{"compound": "trigonal Zr2S3Te", "space_group": "P3m1, #156", "method": "HSE06+D3(BJ)", "DOS within ~0.2 eV of E_F [states/eV per atom]": 0.167, "shear modulus (VRH average) [GPa]": 28.92, "Hill-averaged Young's modulus [GPa]": 70.46, "elastic tensor component C11 [GPa]": 120.6, "elastic tensor component C12 [GPa]": 23.61, "elastic tensor component C13 [GPa]": 13.46}
{"compound": "1L SnO/1T-TaSe2 interface", "method": "r²SCAN+rVV10", "unrelaxed work of separation W_sep [J/m2]": 0.247, "vertical separation d_z at the interface [Å]": 3.50, "contact work function [eV]": 4.82}
{"compound": "La2Ti2O7", "space_group": "Cmc21", "system": "(100) surface, ending in La2Ti2O7 over La2Ti2O7", "method": "r²SCAN", "outward relaxation of surface La atoms relative to the slab center [Å]": -0.13, "outward relaxation of surface Ti atoms relative to the slab center [Å]": -0.17}
{"compound": "trigonal GdCu3O6H6Cl3", "space_group": "P-3m1, #164", "method": "r²SCAN", "calculated band-gap energy [eV]": 1.5}